{"formula": "KCu2TaS4", "sg": "Ama2", "xc": "GLLB-SC", "calculated ΔEg (smallest vertical gap minus band gap, GLLB-SC) [eV]": 0.04}